First-principles data

Calculations on orthorhombic tellurium tetrafluoride (P212121) with HSE06 with spin-orbit coupling yield a valley splitting of the valence edge in HSE06 of 0.000 meV and an excess of the least direct gap over the band gap with spin-orbit coupling in HSE06 of 0.00 eV.